DFT results

Crystal & Space group & Method & Result \\
\hline
SnIr2LaSb & P4/nmm, #129 & r2SCAN meta-GGA & Sb 5p projected DOS at the Fermi level (states/eV per Sb atom) 0.19 \\
Sr5C4S & Cm & r2SCAN meta-GGA & Sr 4d projected DOS at the Fermi level (states/eV per Sr atom) 0.53; C 2p projected DOS at the Fermi level (states/eV per C atom) 0.26; S 3p projected DOS at the Fermi level (states/eV per S atom) 0.035 \\
ZnRh2Ti3 & P4/mmm, #123 & r2SCAN meta-GGA & Ti 3d projected DOS at the Fermi level (states/eV per Ti atom) 1.21; Rh 4d projected DOS at the Fermi level (states/eV per Rh atom) 0.69; Zn 3d projected DOS at the Fermi level (states/eV per Zn atom) 0.017 \\
OsYB4 & Pbam, #55 & r2SCAN meta-GGA & Y 4d projected DOS at the Fermi level (states/eV per Y atom) 0.14; Os 5d projected DOS at the Fermi level (states/eV per Os atom) 0.35; B 2p projected DOS at the Fermi level (states/eV per B atom) 0.072 \\
GaSr2Si & Amm2, #38 & r2SCAN meta-GGA & Sr 4d projected DOS at the Fermi level (states/eV per Sr atom) 0.35; Ga 4s projected DOS at the Fermi level (states/eV per Ga atom) 0.010; Ga 4p projected DOS at the Fermi level (states/eV per Ga atom) 0.52; Si 3p projected DOS at the Fermi level (states/eV per Si atom) 0.20 \\
Ru7TiO16 & Immm, #71 & r2SCAN meta-GGA & Ti 3d projected DOS at the Fermi level (states/eV per Ti atom) 0.096; Ru 4d projected DOS at the Fermi level (states/eV per Ru atom) 0.76; O 2p projected DOS at the Fermi level (states/eV per O atom) 0.12 \\
SnPd4Y2Ge3 & P-4m2, #115 & r2SCAN meta-GGA & Y 4d projected DOS at the Fermi level (states/eV per Y atom) 0.78; Pd 4d projected DOS at the Fermi level (states/eV per Pd atom) 0.32; Sn 5s projected DOS at the Fermi level (states/eV per Sn atom) 0.086; Sn 5p projected DOS at the Fermi level (states/eV per Sn atom) 0.31; Ge 4s projected DOS at the Fermi level (states/eV per Ge atom) 0.055; Ge 4p projected DOS at the Fermi level (states/eV per Ge atom) 0.48 \\
Rh4LuB4 & P42/nmc, #137 & r2SCAN meta-GGA & Lu 5d projected DOS at the Fermi level (states/eV per Lu atom) 0.52; Lu 4f projected DOS at the Fermi level (states/eV per Lu atom) 0.002; Rh 4d projected DOS at the Fermi level (states/eV per Rh atom) 0.53; B 2p projected DOS at the Fermi level (states/eV per B atom) 0.25 \\
Rh2HfSi2 & I4/mmm, #139 & r2SCAN meta-GGA & Hf 5d projected DOS at the Fermi level (states/eV per Hf atom) 0.63; Rh 4d projected DOS at the Fermi level (states/eV per Rh atom) 0.31; Si 3p projected DOS at the Fermi level (states/eV per Si atom) 0.14 \\
Sc4GeAs2Se & P2/m, #10 & r2SCAN meta-GGA & Sc 3d projected DOS at the Fermi level (states/eV per Sc atom) 0.19; Ge 4s projected DOS at the Fermi level (states/eV per Ge atom) 0.001; Ge 4p projected DOS at the Fermi level (states/eV per Ge atom) 0.23; As 4s projected DOS at the Fermi level (states/eV per As atom) 0.001; As 4p projected DOS at the Fermi level (states/eV per As atom) 0.075; Se 4p projected DOS at the Fermi level (states/eV per Se atom) 0.030 \\
Ba7Ca5 & C2/m & r2SCAN meta-GGA & Ba 5d projected DOS at the Fermi level (states/eV per Ba atom) 0.86; Ca 3d projected DOS at the Fermi level (states/eV per Ca atom) 0.42 \\
Pd4Ca2GeAs3 & P-4m2, #115 & r2SCAN meta-GGA & Ca 3d projected DOS at the Fermi level (states/eV per Ca atom) 0.29; Pd 4d projected DOS at the Fermi level (states/eV per Pd atom) 0.40; Ge 4s projected DOS at the Fermi level (states/eV per Ge atom) 0.12; Ge 4p projected DOS at the Fermi level (states/eV per Ge atom) 0.39; As 4s projected DOS at the Fermi level (states/eV per As atom) 0.054; As 4p projected DOS at the Fermi level (states/eV per As atom) 0.58 \\
Sr3YbMn2O8 & Amm2 & r2SCAN+U & Sr 4d projected DOS at the Fermi level (states/eV per Sr atom) 0.004; Yb 5d projected DOS at the Fermi level (states/eV per Yb atom) 0.010; Yb 4f projected DOS at the Fermi level (states/eV per Yb atom) 4.20; Mn 3d projected DOS at the Fermi level (states/eV per Mn atom) 0.20; O 2p projected DOS at the Fermi level (states/eV per O atom) 0.043 \\
La3Cu2Si3 & Cmcm & r2SCAN meta-GGA & La 5d projected DOS at the Fermi level (states/eV per La atom) 1.38; La 4f projected DOS at the Fermi level (states/eV per La atom) 0.084; Cu 3d projected DOS at the Fermi level (states/eV per Cu atom) 0.12; Si 3p projected DOS at the Fermi level (states/eV per Si atom) 0.28 \\
Ni3Zr2Si & R-3m, #166 & r2SCAN meta-GGA & Zr 4d projected DOS at the Fermi level (states/eV per Zr atom) 1.16; Ni 3d projected DOS at the Fermi level (states/eV per Ni atom) 0.74; Si 3p projected DOS at the Fermi level (states/eV per Si atom) 0.19 \\
Pt4HfMg3 & Pmma, #51 & r2SCAN meta-GGA & Hf 5d projected DOS at the Fermi level (states/eV per Hf atom) 0.51; Pt 5d projected DOS at the Fermi level (states/eV per Pt atom) 0.12 \\